GaGe₂La in P-3m1 / r2SCAN meta-GGA / conventional cell volume (Z = 2) 185.8 Å³
PbSn₄ in I-4m2 / GGA-PBEsol / conventional cell volume (20 atoms) 725.1 Å³ / volume per atom 36.25 Å³
CoCu3Sn4 in P-3m1 / GGA-PBEsol / conventional cell volume (8 atoms) 141.9 Å³
As₂Ge₃Sn₄Te₇ in Cm / r2SCAN+rVV10 / conventional cell volume 928.0 Å³ / number of atoms in the cell 32 / volume per atom 29.00 Å³